NaAg3O2 (No. 72) by DFT-r2SCAN → rms vibrational amplitude of Na in the a direction at 298 K 0.131 Å, root-mean-square displacement of sodium atoms along b at 298 K 0.119 Å, rms thermal displacement of Na atoms parallel to c at 298 K 0.107 Å, rms vibrational amplitude of Ag in the a direction at 298 K 0.135 Å, root-mean-square displacement of silver atoms along b at 298 K 0.139 Å, rms thermal displacement of Ag atoms parallel to c at 298 K 0.122 Å
Ba5Ir2O9 (No. 150) by DFT-r2SCAN → rms thermal displacement of Ba atoms parallel to c at 298 K 0.091 Å, r.m.s. amplitude of thermal vibration of Ba transverse to the c-axis at T = 298 K 0.097 Å, rms thermal displacement of Ir atoms parallel to c at 298 K 0.060 Å, r.m.s. amplitude of thermal vibration of Ir transverse to the c-axis at T = 298 K 0.068 Å, rms thermal displacement of O atoms parallel to c at 298 K 0.091 Å, r.m.s. amplitude of thermal vibration of O transverse to the c-axis at T = 298 K 0.096 Å